BeHCl (#36) by rev-vdW-DF2 → cell volume V 171.7 Å³, number of atoms in the cell 12
TiZrSi2 (#26) by PET-OMAD-S (machine-learned potential) → cell volume (8 atoms) 128.1 Å³, volume per atom 16.02 Å³
Cs2AuRhCl6 (Fm-3m) by rSCAN → unit cell volume 1041 Å³, number of atoms in the cell 40
Ga2Sr2Ge (#12) by r²SCAN → cell volume V (Z = 4) 542.0 Å³
GaAgRbF5 (#47) by PET-MAD-S 1.6 (machine-learned potential) → unit cell volume (Z = 1) 131.9 Å³
YAsSe (P4/nmm) by r2SCAN+rVV10 → conventional cell volume 132.1 Å³, number of formula units Z 2
Al2Si2O5(OH)4 (P1) by r2SCAN+D4 → cell volume (Z = 1) 162.4 Å³
Zn3(SeH)2Se2 (Fdd2) by r2SCAN+rVV10 → volume of the unit cell (Z = 8) 1541 Å³, volume per atom 21.40 Å³
Y2Si2O7 (Pcca) by PBEsol → unit cell volume 536.4 Å³, number of atoms in the cell 44
MgLaSi2 (I41/amd) by r²SCAN → volume of the unit cell (Z = 8) 693.2 Å³
Co4Ti3Fe (Im-3m) by PET-OMat-S (machine-learned potential) → volume of the conventional unit cell 204.3 Å³, number of formula units Z 2
SnGeS4 (P21) by HSE06 → cell volume 334.5 Å³, number of atoms in the cell 12
BaCu2As2 (P4/mmm) by r²SCAN → volume of the unit cell 104.8 Å³, number of formula units Z 1
ScNi2Si (Fm-3m) by r²SCAN → cell volume V 203.8 Å³, number of atoms in the cell 16, volume per atom 12.74 Å³
K2B2ZrO6 (#166) by B3PW91 → cell volume V (hexagonal axes, 33 atoms) 436.0 Å³, volume per atom 13.21 Å³
CdNi4Yb (#216) by SevenNet-0 (machine-learned potential) → unit cell volume 335.6 Å³, number of formula units Z 4